Calculated properties

Task: estimate the DFT (r2SCAN) result for a (021)-oriented Ba$_3$N$_4$W surface (Pbca).
Answer: surface ionization potential 2.57 eV

Q: What does DFT (r2SCAN) give for CaS$_3$Si (Pm$\bar{3}$m)?
A: The ν (Hill average) is 0.267, the v$_L$ (polycrystal) is 6.930 km/s, the transverse acoustic velocity v$_T$ in polycrystalline form is 3.906 km/s and the Debye temperature from elastic wave velocities is 481.5 K.

Q: What does hybrid DFT (HSE06) give for AgH$_4$NS$_4$W (I$\bar{4}$)?
A: The high-frequency dielectric constant ε$_∞$ is 4.77, the optical index n is 2.18, the double refraction is 0.236, the reflectance in the transparent region below the gap is 0.138 and the electronic polarizability volume is 24.3 Å³ per formula unit.

Q: What does r²SCAN shifted to the HSE06 gap give for CeCsF$_6$ (P4$_2$/m)?
A: The real part of the refractive index at 589 nm with the electric field perpendicular to c is 1.62 and the c-axis refractive index at 589 nm is 1.50.

Q: What does r²SCAN+rVV10 give for cubic Ag (100)/tetragonal BaTiO$_3$ (100) (remark: this method failed a lab check: work of separation)?
A: The separation work is 1.14 J/m2.

Q: What does HSE06+D3 give for CIN (Pmmn)?
A: The theoretical lowest direct bandgap is 5.443 eV.

Task: estimate the DFT (PBEsol) result for Li2InGaTe4 (I-4).
Answer: C$_{13}$ 24.14 GPa, C$_{33}$ 40.04 GPa, C$_{44}$ 16.37 GPa, ν (Hill average) 0.319, v$_L$ (polycrystal) 2.993 km/s and transverse acoustic velocity v$_T$ in polycrystalline form 1.543 km/s

Q: What does Boltzmann equation in r²SCAN+D4 give for GaSiSe (P-3m1) (temperature: 300)?
A: The Tr(κ$_L$)/3 at 300 K from DFT (r2SCAN) and the Boltzmann transport equation is 27.99 W/(m·K), the κ$_{lat}$ along the lowest-conductivity axis (T = 300 K, BTE, r²SCAN) is 1.75 W/(m·K), the r2SCAN+rVV10 anisotropy ratio (max/min) of the lattice thermal conductivity at 300 K is 23.4, the r2SCAN+vdW average phonon linewidth-to-frequency ratio at 300 K is 0.6 % and the off-diagonal fraction κ$_{OD}$/κ$_L$ at 300 K (BTE, r2SCAN) is 0.18 %.

Q: What does MACE-MPA-0+D3(BJ) (machine-learned potential) give for HfO$_6$TaY (P4$_2$nm)?
A: The lowest zone-centre optic mode frequency (negative when imaginary) is 67.10 1/cm.

Q: What does DFT (r2SCAN) give for NaS$_2$Tb (R$\bar{3}$m)?
A: The NN Tb–S separation is 2.76 angstrom and the NN Na–S separation is 2.92 angstrom.

Q: What does DFT (r2SCAN) give for N$_2$SZr$_2$ (P$\bar{3}$m1) (at a temperature of 300 K)?
A: The lattice thermal conductivity along the a axis within a single 100 nm grain is 13 W/(m·K), the grain-interior phonon thermal conductivity parallel to b at 100 nm grain size is 13 W/(m·K) and the lattice contribution to the thermal conductivity along c within one grain of size 100 nm is 5.5 W/(m·K).

Q: What does SOGGA give for Ag$_2$AlAu (P4/mmm) (remark: without LO-TO splitting)?
A: The highest-frequency Γ mode without LO–TO splitting is 260 1/cm.

Task: estimate the DFT (r2SCAN) result for As on Ge's site next to P on Ge's site in diamond-cubic Ge (Fd-3m).
Answer: charge-state transition level (2+/+) referenced to the VBM 0.01 eV and charge-state transition level (+/0) referenced to the VBM 0.23 eV

Task: estimate the DFT (r2SCAN) result for the (01-12) surface of PrPa2O6 (P-3m1).
Answer: γ$_{surf}$ 1.12 J/m2

Q: What does DFT (r2SCAN) give for BaCa$_3$Pd (P6$_3$/mmc) (remark: doubtful)?
A: The electronic density of states near the Fermi level (within about 0.2 eV) is 0.862 states/eV per atom.

Task: estimate the DFT (r2SCAN) result for Nb$_3$Ti$_4$ (I4/mmm).
Answer: logarithmic volume derivative of the magnetic moment 1.98

Q: What does r²SCAN+rVV10 give for a (001)-oriented BiF$_3$N$_2$ surface (P2$_1$/m) (terminated by N over N and 2 F, from the bulk band edges)?
A: The surface ionization potential is 8.31 eV.

Task: estimate the DFT (r2SCAN) result for AlAsBSb (Pmm2) (+1% biaxial strain parallel to (001), zero out-of-plane strain).
Answer: average nearest-neighbour interatomic distance 2.316 angstrom, minimum first-shell coordination distance d$_{min}$ of As 2.244 angstrom and largest As–ligand distance in the first coordination shell 2.444 angstrom

Task: estimate the DFT (r2SCAN) result for a (100)-oriented NaSr$_5$Tl$_6$ surface (Immm).
Answer: work function 3.01 eV

Task: estimate the DFT (r2SCAN) result for BaAu3Si (R3m).
Answer: density of states at the Fermi level with spin-orbit coupling 0.29 per eV per atom

Task: estimate the DFT (r2SCAN) result for SbSn$_3$ (I$\bar{4}$2d).
Answer: V/N 28.0 A^3/atom

Task: estimate the SevenNet-0 (machine-learned potential) result for Sc5Mn4Cu (P4/mmm).
Answer: V/N 16.4 A^3/atom

Task: estimate the DFT (r2SCAN) result for Al$_7$Au$_2$Y$_3$ (R$\bar{3}$m).
Answer: reflectivity (450 nm) 57 %, reflectivity (550 nm) 59 %, reflectivity (633 nm) 59 % and reflectivity (650 nm) 59 %

Task: estimate the r²SCAN with spin–orbit coupling result for hole carriers in Na$_2$S$_2$Zn (Ibam).
Answer: thermopower S with 1e+18 carriers/cm³ at 600 K 736 μV/K, thermopower S with 1e+19 carriers/cm³ at 600 K 538 μV/K, thermopower S with 1e+20 carriers/cm³ at 600 K 342 μV/K and thermopower S with 1e+21 carriers/cm³ at 600 K 163 μV/K

Q: What does r²SCAN and r²SCAN+rVV10 give for BaS$_4$Sb$_2$ (P2$_1$/c)?
A: The static ε$_r$ is 29.6.

Task: estimate the hybrid DFT (HSE06) result for a P monovacancy in BeP$_2$ (C2/c) (4e Wyckoff site, (x, y, z) = (0, 0.07, 0.25)) (remark: further charges may be stable).
Answer: charge-state transition level (+/0) referenced to the VBM 0.57 eV, charge-state transition level (+/0) under the CBM 0.98 eV, charge-state transition level (0/−) referenced to the VBM 1.32 eV and charge-state transition level (0/−) under the CBM 0.23 eV

Task: estimate the r²SCAN+rVV10 result for Ba2PtBiN (P4/mmm).
Answer: magnitude of the Bi quadrupole coupling constant 806 MHz, maximum bismuth nuclear quadrupole resonance (NQR) frequency 134 MHz, V$_{zz}$ at the N nucleus -2.69 ×10²¹ V/m², N quadrupolar asymmetry parameter η$_Q$ 0.00, magnitude of the N quadrupole coupling constant 1.33 MHz and maximum nitrogen nuclear quadrupole resonance (NQR) frequency 0.996 MHz

Task: estimate the DFT (r2SCAN) result for ErNaO$_2$ (R$\bar{3}$m) (at a temperature of 600 K).
Answer: a-axis lattice thermal conductivity 5.9 W/(m·K), lattice contribution to the b-axis thermal conductivity 5.9 W/(m·K) and c-axis phonon thermal conductivity k$_{ph}$ 2.1 W/(m·K)

Q: What does PET-MAD-S 1.6 (machine-learned potential) give for As$_4$GeSc$_2$Si$_3$Zr$_2$ (Fmm2)?
A: The bulk elastic modulus is 94 GPa.

Q: What does r²SCAN with HSE06 band edges give for Nb on Ti's site in pre-perovskite PbTiO3 (I4/m)?
A: The charge-state transition level (+/0) under the CBM is 0.34 eV.

Task: estimate the HSE06+D3 result for zinc-blende CdSe.
Answer: theoretical bandgap 1.58 eV
Experiment gives it a band gap of 1.7 eV (zincblende, 300 K).

Q: What does r²SCAN and HSE06 give for Ba$_2$F$_8$Zn (C2/m) (remark: has imaginary modes)?
A: The high-frequency dielectric constant ε$_∞$ is 3.26, the optical index n is 1.80, the double refraction is 0.464, the reflectance in the transparent region below the gap is 0.082, the electronic polarizability volume is 16.6 Å³ per formula unit and the max. polar LO freq. is 562 1/cm.